C2SSc4Se [P-6m2] by PET-OMAD-S (machine-learned potential) → unit cell volume 122.9 Å³, number of formula units Z 1, volume per atom 15.36 Å³
Ba3O7Sr4 [R-3m] by r²SCAN+rVV10 → unit cell volume (hexagonal axes) 782.5 Å³, number of atoms in the cell 42